When BaHgTeSe [Cmc21] is calculated with vdW-DF-cx, the unit cell volume is 519.7 Å³, the number of formula units Z is 4 and the volume per atom is 32.48 Å³.
We ran r2SCAN+D4 on La2S3 [Pnma] and found that its unit cell volume is 500.2 Å³ and its number of formula units Z is 4.
When InCuLa4 [P4/mmm] is calculated with HSE06 hybrid DFT (remark: doubtful: it relaxed to a cell whose proportions differ from the given one's by over 8%), the unit cell volume is 194.8 Å³, the number of formula units Z is 1 and the volume per atom is 32.47 Å³.
When Lu2ZnC [P63/mmc] is calculated with GGA-PBEsol, the unit cell volume (8 atoms) is 148.7 Å³.
We ran r2SCAN+rVV10 on VMnBiO5 [P-1] and found that its unit cell volume (16 atoms) is 217.9 Å³.
When WIn6O12 [R-3] is calculated with HSE06 hybrid DFT, the unit cell volume (hexagonal axes) is 702.0 Å³, the number of formula units Z is 3 and the volume per atom is 12.32 Å³.
We ran PBEsol+D3 on CdMgS2 [P-4m2] and found that its unit cell volume is 91.92 Å³, its number of formula units Z is 1 and its volume per atom is 22.98 Å³.
We ran r2SCAN meta-GGA on Al2Cu9Ru [P-3m1] and found that its unit cell volume (12 atoms) is 145.4 Å³ and its volume per atom is 12.11 Å³.
We ran GGA-PBEsol on SrRa3Se4 [Cmmm] and found that its unit cell volume is 580.1 Å³ and its number of atoms in the cell is 16.
When NdMn2Si2 [I4/mmm] is calculated with PET-OMat-S (machine-learned potential), the unit cell volume is 164.6 Å³ and the number of atoms in the cell is 10.
When wurtzite GaAs [P6_3mc] is calculated with GGA-PBE, the unit cell volume is 95.91 Å³ and the number of atoms in the cell is 4.
We ran HSE06 hybrid DFT on AlGa3SeTe5 [Cm] and found that its unit cell volume is 630.0 Å³ and its number of formula units Z is 2.
We ran GGA-PBEsol on TaWAl2 [Pm] and found that its unit cell volume (4 atoms) is 62.72 Å³.
We ran r2SCAN+U on Ni2Ra2O5 [R32] and found that its unit cell volume (hexagonal axes, 27 atoms) is 526.2 Å³.
We ran GGA-PBEsol on ScMgSi2 [P4/mmm] and found that its unit cell volume is 66.60 Å³ and its number of formula units Z is 1.
We ran DFT-LDA on MoSiSb [I4mm] and found that its unit cell volume (6 atoms) is 98.93 Å³.
We ran PET-MAD-S 1.6 (machine-learned potential) on Hg2ZnSTe2 [P3m1] and found that its unit cell volume is 179.9 Å³, its number of formula units Z is 1 and its volume per atom is 29.99 Å³.
When Cu2GeO3 [P6_3/mmc] is calculated with HSE06 hybrid DFT, the unit cell volume is 845.3 Å³, the number of formula units Z is 6 and the volume per atom is 23.48 Å³.
We ran GGA-PBEsol on HfZrCN [P4/mmm] and found that its unit cell volume (Z = 1) is 48.11 Å³.
We ran r2SCAN+rVV10 on ClF8P [P-1] and found that its unit cell volume is 253.6 Å³ and its number of formula units Z is 2.
When Pb3GeSi6 [R3m] is calculated with GGA-PBEsol, the unit cell volume (hexagonal axes, 30 atoms) is 769.2 Å³.
When Ga3ZnCo4 [P4/mmm] is calculated with PET-OMat-S (machine-learned potential), the unit cell volume is 95.46 Å³ and the number of atoms in the cell is 8.
When Pt2HfSr [P4/mmm] is calculated with HSE06 hybrid DFT, the unit cell volume (4 atoms) is 86.36 Å³.
We ran optB88-vdW on CCl4 [Cmc21] and found that its unit cell volume is 441.2 Å³ and its number of formula units Z is 4.
When ZnHfF6 [R-3] is calculated with r2SCAN meta-GGA, the unit cell volume (hexagonal axes, Z = 3) is 348.0 Å³.
We ran BEEF-vdW on Ga4Pb4GeS12 [P-42_1c] and found that its unit cell volume is 1070 Å³ and its number of formula units Z is 2.
When antifluorite SnMg2 is calculated with r2SCAN+rVV10, the unit cell volume (12 atoms) is 307.8 Å³.
When Al3Pt2 [P-3m1] is calculated with HSEsol, the unit cell volume is 78.30 Å³ and the number of formula units Z is 1.
When LiZnNiF6 [P42nm] is calculated with r2SCAN+U, the unit cell volume (Z = 2) is 188.1 Å³ and the volume per atom is 10.45 Å³.
We ran GGA-PBEsol on Ba2HfZrO6 [P4/mmm] and found that its unit cell volume is 145.4 Å³ and its number of atoms in the cell is 10.
When Na2CsAs [Pmmn] is calculated with r2SCAN meta-GGA, the unit cell volume (Z = 2) is 271.3 Å³.
We ran DFT-LDA on CaCd2AsBi [P3m1] and found that its unit cell volume (Z = 1) is 128.6 Å³.